Computed values

## Pd$_6$SiSb$_2$ (space group P$\bar{6}$2m)
r²SCAN results
elastic constant C$_{11}$: 202 GPa
elastic constant C$_{12}$: 134 GPa
elastic constant C$_{13}$: 126 GPa
elastic constant C$_{33}$: 142 GPa
elastic constant C$_{44}$: 29.5 GPa

## Ti$_4$Ru$_5$Al (space group P4/mmm)
r²SCAN results
elastic constant C$_{11}$: 442 GPa
elastic constant C$_{12}$: 120 GPa
elastic constant C$_{13}$: 123 GPa
elastic constant C$_{33}$: 439 GPa
elastic constant C$_{44}$: 92.1 GPa
elastic constant C$_{66}$: 104 GPa

## Y$_3$NiZn$_3$Ge$_2$ (space group P$\bar{6}$2m)
r²SCAN results
elastic constant C$_{11}$: 138 GPa
elastic constant C$_{12}$: 37.9 GPa
elastic constant C$_{13}$: 79.0 GPa
elastic constant C$_{33}$: 154 GPa
elastic constant C$_{44}$: 83.1 GPa

## Ti$_4$Mo$_3$Ni (space group Pmmm)
r²SCAN results
elastic constant C$_{11}$: 253 GPa
elastic constant C$_{12}$: 143 GPa
elastic constant C$_{13}$: 139 GPa
elastic constant C$_{22}$: 214 GPa
elastic constant C$_{23}$: 161 GPa
elastic constant C$_{33}$: 246 GPa

## ordered Hg$_{0.5}$Zn$_{0.5}$S (space group Pmn2$_1$)
r²SCAN results
elastic constant C$_{44}$: 32.2 GPa
elastic constant C$_{55}$: 34.0 GPa
elastic constant C$_{66}$: 12.9 GPa

## Cu$_2$HgGeSe$_2$S$_2$ (space group C2)
r²SCAN results
elastic constant C$_{46}$: -1.5 GPa

## TiMn2Ga3 (space group Cmmm)
r²SCAN results
elastic constant C$_{11}$: 183 GPa
elastic constant C$_{12}$: 50.1 GPa
elastic constant C$_{13}$: 75.1 GPa
elastic constant C$_{22}$: 164 GPa
elastic constant C$_{23}$: 69.3 GPa
elastic constant C$_{33}$: 168 GPa

## NiFeSe4 (space group P21/c)
r²SCAN results
elastic constant C$_{11}$: 202 GPa
elastic constant C$_{12}$: 27.7 GPa
elastic constant C$_{13}$: 30.2 GPa
elastic constant C$_{22}$: 210 GPa
elastic constant C$_{23}$: 34.5 GPa
elastic constant C$_{33}$: 219 GPa

## Mn3NbO8 (space group Cc)
r2SCAN+U results
elastic constant C$_{44}$: 52.7 GPa
elastic constant C$_{55}$: 51.8 GPa
elastic constant C$_{66}$: 89.3 GPa
elastic constant C$_{15}$: 12.8 GPa
elastic constant C$_{25}$: -6.3 GPa
elastic constant C$_{35}$: 4.8 GPa

## Y$_2$Pd$_4$AlSn (space group P$\bar{3}$m1)
r²SCAN results
elastic constant C$_{11}$: 178 GPa
elastic constant C$_{12}$: 103 GPa
elastic constant C$_{13}$: 80.7 GPa
elastic constant C$_{33}$: 150 GPa
elastic constant C$_{44}$: 39.1 GPa
elastic constant C$_{14}$: -4.6 GPa

## SrHo$_2$O$_4$ (space group Pnma)
r²SCAN results
elastic constant C$_{11}$: 180 GPa
elastic constant C$_{12}$: 75.7 GPa
elastic constant C$_{13}$: 64.5 GPa
elastic constant C$_{22}$: 292 GPa
elastic constant C$_{23}$: 92.1 GPa
elastic constant C$_{33}$: 238 GPa

## Ba₂AuN (space group No. 166)
r2SCAN+rVV10 results
elastic constant C$_{11}$: 61.4 GPa
elastic constant C$_{12}$: 30.7 GPa
elastic constant C$_{13}$: 31.0 GPa
elastic constant C$_{33}$: 83.0 GPa
elastic constant C$_{44}$: 26.7 GPa
elastic constant C$_{14}$: 9.5 GPa

## Ti$_3$Cu$_4$In$_2$ (space group P$\bar{3}$m1)
r²SCAN results
elastic constant C$_{11}$: 223 GPa
elastic constant C$_{12}$: 87.8 GPa
elastic constant C$_{13}$: 64.6 GPa
elastic constant C$_{33}$: 241 GPa
elastic constant C$_{44}$: 49.7 GPa
elastic constant C$_{14}$: -28.0 GPa

## Ba$_5$ZrN$_4$F$_2$ (space group Amm2)
r²SCAN results
elastic constant C$_{44}$: 14.8 GPa
elastic constant C$_{55}$: 18.4 GPa
elastic constant C$_{66}$: 19.7 GPa

## CuZn(SO4)2 (space group C2/m)
r²SCAN results
elastic constant C$_{44}$: -36.8 GPa
elastic constant C$_{55}$: 49.9 GPa
elastic constant C$_{66}$: 11.5 GPa
elastic constant C$_{15}$: 9.1 GPa
elastic constant C$_{25}$: -4.9 GPa
elastic constant C$_{35}$: 1.7 GPa

## Ba2Ca2Rh (space group C2/m)
r2SCAN+rVV10 results
elastic constant C$_{46}$: 1.3 GPa